Computed values

formula, space group, method, result
AuSn2P, R-3m, r2SCAN meta-GGA, field gradient Vzz (Sn) -3.67 ×10²¹ V/m²; field gradient's asymmetry (Sn) 0.00; field gradient Vzz (P) 0.09 ×10²¹ V/m²; field gradient's asymmetry (P) 0.00
SrRhRuO6, P312, r2SCAN meta-GGA, field gradient Vzz (Sr) -1.02 ×10²¹ V/m²; field gradient's asymmetry (Sr) 0.00; quadrupole coupling size (Sr) 7.50 MHz; highest NQR line (Sr) 1.25 MHz; field gradient Vzz (Rh) -10.9 ×10²¹ V/m²; field gradient's asymmetry (Rh) 0.00
Ti3VAl2, Cmmm, r2SCAN meta-GGA, field gradient Vzz (V) 1.55 ×10²¹ V/m²; field gradient's asymmetry (V) 0.18; quadrupole coupling size (V) 1.95 MHz; highest NQR line (V) 0.416 MHz
Bi2NiUO8, Cmmm, r2SCAN+U, field gradient Vzz (Bi) -15.9 ×10²¹ V/m²; field gradient's asymmetry (Bi) 0.46; quadrupole coupling size (Bi) 162 MHz; highest NQR line (Bi) 26.6 MHz; field gradient Vzz (Ni) -7.36 ×10²¹ V/m²; field gradient's asymmetry (Ni) 0.34
LaAgIn, P-6m2, r2SCAN meta-GGA, field gradient Vzz (La) -0.65 ×10²¹ V/m²; field gradient's asymmetry (La) 0.00; quadrupole coupling size (La) 3.22 MHz; highest NQR line (La) 0.689 MHz; field gradient Vzz (Ag) 18.2 ×10²¹ V/m²; field gradient's asymmetry (Ag) 0.00
Tl2BiGaI6, R3, r2SCAN+rVV10, field gradient Vzz (Bi) 0.72 ×10²¹ V/m²; field gradient's asymmetry (Bi) 0.00; quadrupole coupling size (Bi) 7.32 MHz; highest NQR line (Bi) 1.22 MHz; field gradient Vzz (Ga) 0.38 ×10²¹ V/m²; field gradient's asymmetry (Ga) 0.00
CdCoTeO6, P-31c, r2SCAN+U, field gradient Vzz (Te) 5.25 ×10²¹ V/m²; field gradient's asymmetry (Te) 0.00; field gradient Vzz (O) -12.4 ×10²¹ V/m²; field gradient's asymmetry (O) 0.44; quadrupole coupling size (O) 7.70 MHz; highest NQR line (O) 2.23 MHz
CaSnO3, P21/c, r2SCAN meta-GGA, field gradient Vzz (Ca) -3.74 ×10²¹ V/m²; field gradient's asymmetry (Ca) 0.26; quadrupole coupling size (Ca) 3.69 MHz; highest NQR line (Ca) 0.785 MHz; field gradient Vzz (Sn) -12.7 ×10²¹ V/m²; field gradient's asymmetry (Sn) 0.49
VMnNi4, C2/m, r2SCAN meta-GGA, field gradient Vzz (V) -1.17 ×10²¹ V/m²; field gradient's asymmetry (V) 0.88; quadrupole coupling size (V) 1.48 MHz; highest NQR line (V) 0.290 MHz; field gradient Vzz (Mn) 2.05 ×10²¹ V/m²; field gradient's asymmetry (Mn) 0.30
BaLaAgTe3, P2_1/m, r2SCAN+rVV10, field gradient Vzz (Ag) 2.02 ×10²¹ V/m²; field gradient's asymmetry (Ag) 0.01; field gradient Vzz (Ba) -2.52 ×10²¹ V/m²; field gradient's asymmetry (Ba) 0.60; quadrupole coupling size (Ba) 14.4 MHz; highest NQR line (Ba) 7.60 MHz
Pd3Cu2In2, C2/m, r2SCAN meta-GGA, field gradient Vzz (Cu) 0.90 ×10²¹ V/m²; field gradient's asymmetry (Cu) 0.96; quadrupole coupling size (Cu) 4.78 MHz; highest NQR line (Cu) 2.74 MHz; field gradient Vzz (In) 6.66 ×10²¹ V/m²; field gradient's asymmetry (In) 0.20
Y2Au3Al4Ge, P-4m2, r2SCAN meta-GGA, field gradient Vzz (Y) 4.39 ×10²¹ V/m²; field gradient's asymmetry (Y) 0.55; field gradient Vzz (Ge) -10.9 ×10²¹ V/m²; field gradient's asymmetry (Ge) 0.00; quadrupole coupling size (Ge) 51.8 MHz; highest NQR line (Ge) 8.63 MHz
ZnGaAl, C2/m, r2SCAN meta-GGA, field gradient Vzz (Zn) -2.08 ×10²¹ V/m²; field gradient's asymmetry (Zn) 0.08; quadrupole coupling size (Zn) 6.12 MHz; highest NQR line (Zn) 1.83 MHz; field gradient Vzz (Ga) -2.57 ×10²¹ V/m²; field gradient's asymmetry (Ga) 0.22
Hf6FeZn5, Immm, r2SCAN meta-GGA, field gradient Vzz (Fe) -0.68 ×10²¹ V/m²; field gradient's asymmetry (Fe) 0.37
Zr3Ru, P4/mmm, r2SCAN meta-GGA, field gradient Vzz (Ru) -1.15 ×10²¹ V/m²; field gradient's asymmetry (Ru) 0.00; quadrupole coupling size (Ru) 12.8 MHz; highest NQR line (Ru) 3.85 MHz
Ba2YAlSe5, P-1, r2SCAN+rVV10, field gradient Vzz (Y) 2.37 ×10²¹ V/m²; field gradient's asymmetry (Y) 0.90; field gradient Vzz (Al) 1.29 ×10²¹ V/m²; field gradient's asymmetry (Al) 0.93; quadrupole coupling size (Al) 4.58 MHz; highest NQR line (Al) 1.22 MHz
Sc4GeSe2, Cmcm, r2SCAN meta-GGA, field gradient Vzz (Ge) 8.32 ×10²¹ V/m²; field gradient's asymmetry (Ge) 0.66; quadrupole coupling size (Ge) 39.5 MHz; highest NQR line (Ge) 6.33 MHz; field gradient Vzz (Se) -2.66 ×10²¹ V/m²; field gradient's asymmetry (Se) 0.18
C15H12N4OS, P-1, r2SCAN+rVV10, field gradient Vzz (O) 17.4 ×10²¹ V/m²; field gradient's asymmetry (O) 0.78; quadrupole coupling size (O) 10.8 MHz; highest NQR line (O) 2.95 MHz; field gradient Vzz (S) -19.7 ×10²¹ V/m²; field gradient's asymmetry (S) 0.91
K2NiZr2F12·6H2O, P21/c, r2SCAN+U, field gradient Vzz (K) 1.18 ×10²¹ V/m²; field gradient's asymmetry (K) 0.61; quadrupole coupling size (K) 1.73 MHz; highest NQR line (K) 0.915 MHz; field gradient Vzz (Ni) 1.67 ×10²¹ V/m²; field gradient's asymmetry (Ni) 0.82
NiRhSn2, P-3m1, r2SCAN meta-GGA, field gradient Vzz (Sn) 7.97 ×10²¹ V/m²; field gradient's asymmetry (Sn) 0.00
Ba4ZnAl3, Pmm2, r2SCAN meta-GGA, field gradient Vzz (Zn) -7.93 ×10²¹ V/m²; field gradient's asymmetry (Zn) 0.37; quadrupole coupling size (Zn) 23.4 MHz; highest NQR line (Zn) 6.84 MHz
SrNi2BiSb, P21/m, r2SCAN meta-GGA, field gradient Vzz (Sr) 1.70 ×10²¹ V/m²; field gradient's asymmetry (Sr) 0.01; quadrupole coupling size (Sr) 12.5 MHz; highest NQR line (Sr) 2.09 MHz; field gradient Vzz (Bi) -44.2 ×10²¹ V/m²; field gradient's asymmetry (Bi) 0.07
Rb2TlAlF6, Fm-3m, r2SCAN meta-GGA, field gradient Vzz (Rb) 0.00 ×10²¹ V/m²; field gradient Vzz (Tl) 0.00 ×10²¹ V/m²; field gradient Vzz (Al) 0.00 ×10²¹ V/m²; field gradient Vzz (F) 6.00 ×10²¹ V/m²; field gradient's asymmetry (F) 0.00
Ac3SiSe2, Immm, r2SCAN+rVV10, field gradient Vzz (Si) 1.07 ×10²¹ V/m²; field gradient's asymmetry (Si) 0.72; field gradient Vzz (Se) -1.55 ×10²¹ V/m²; field gradient's asymmetry (Se) 0.76
C7H4BClF3KO, P2_1/c, r2SCAN+rVV10, field gradient Vzz (K) 1.73 ×10²¹ V/m²; field gradient's asymmetry (K) 0.96; quadrupole coupling size (K) 2.53 MHz; highest NQR line (K) 1.44 MHz; field gradient Vzz (B) -1.69 ×10²¹ V/m²; field gradient's asymmetry (B) 0.09
C23H14Br2O, P-1, r2SCAN+rVV10, field gradient Vzz (O) -17.8 ×10²¹ V/m²; field gradient's asymmetry (O) 0.27; quadrupole coupling size (O) 11.0 MHz; highest NQR line (O) 3.26 MHz
Tb5Ni2In4, Pbam, r2SCAN meta-GGA, field gradient Vzz (Ni) 6.26 ×10²¹ V/m²; field gradient's asymmetry (Ni) 0.39; quadrupole coupling size (Ni) 24.5 MHz; highest NQR line (Ni) 12.6 MHz
Ta6NiAl2, P-62m, r2SCAN meta-GGA, field gradient Vzz (Ni) -0.13 ×10²¹ V/m²; field gradient's asymmetry (Ni) 0.00; quadrupole coupling size (Ni) 0.500 MHz; highest NQR line (Ni) 0.250 MHz; field gradient Vzz (Al) 2.17 ×10²¹ V/m²; field gradient's asymmetry (Al) 0.00
Th2CuC2, I4/mmm, r2SCAN meta-GGA, field gradient Vzz (Th) 60.1 ×10²¹ V/m²; field gradient's asymmetry (Th) 0.00; quadrupole coupling size (Th) 4520 MHz; highest NQR line (Th) 1356 MHz; field gradient Vzz (Cu) -9.93 ×10²¹ V/m²; field gradient's asymmetry (Cu) 0.00
YCuSnSe3, Cmcm, r2SCAN meta-GGA, field gradient Vzz (Sn) -3.92 ×10²¹ V/m²; field gradient's asymmetry (Sn) 0.24
Ba3AgNb2O9, C2/m, r2SCAN meta-GGA, field gradient Vzz (Ag) -11.4 ×10²¹ V/m²; field gradient's asymmetry (Ag) 0.11; field gradient Vzz (Nb) -2.22 ×10²¹ V/m²; field gradient's asymmetry (Nb) 0.78; quadrupole coupling size (Nb) 17.1 MHz; highest NQR line (Nb) 2.71 MHz
La2Ag2O2SeS, P4mm, r2SCAN meta-GGA, field gradient Vzz (Se) 10.7 ×10²¹ V/m²; field gradient's asymmetry (Se) 0.00; field gradient Vzz (S) 2.66 ×10²¹ V/m²; field gradient's asymmetry (S) 0.00; quadrupole coupling size (S) 4.46 MHz; highest NQR line (S) 2.23 MHz